* cubic CsCl(110)/monoclinic TiS3(001) interface: r2SCAN+rVV10 ideal work of separation (W_sep) 0.256 J/m2, shortest distance across the interface 3.49 Å, interface dipole (ID) -0.280 eV
* SnO(001) (litharge structure)/Cu(111) interface: r2SCAN+rVV10 (remark: this method failed a lab check: a work of adhesion's change between two substrates) separation work 1.35 J/m2, metal–substrate work of adhesion Wa (not exceeding 2σ_metal) 1.35 J/m2, equilibrium wetting angle θeq 106 °
* tetragonal CuAl2(211)/orthorhombic Ba2ZnSb2(011) interface: r2SCAN+rVV10 (remark: this method failed a lab check: work of separation) ideal work of separation (W_sep) 1.19 J/m2
* Fm-3m KBr(100) on Pmn21 Cu2CdGeS4(110): r2SCAN+rVV10 ideal work of separation (W_sep) 0.284 J/m2, shortest distance across the interface 2.71 Å, interface dipole (ID) -0.845 eV
* trigonal Ta2C(10-10)/hexagonal InN(10-10) interface, fit 2: r2SCAN+rVV10 (remark: this method failed a lab check: work of separation) ideal work of separation (W_sep) 4.45 J/m2
* orthorhombic Al2TiO5(010)/InSe(0001) (P-6m2) interface: r2SCAN+rVV10 ideal work of separation (W_sep) 0.284 J/m2, shortest distance across the interface 3.09 Å, interface dipole (ID) -0.0291 eV
* Pm-3m ScPt3(111) on Pmc21 AlGaN2(100) [wurtzite (11-20)]: r2SCAN+rVV10 (remark: this method failed a lab check: work of separation) ideal work of separation (W_sep) 2.51 J/m2
* Pnma PtSi(011) on R3m GeTe(11-20): r2SCAN+rVV10 (remark: this method failed a lab check: work of separation) ideal work of separation (W_sep) 1.12 J/m2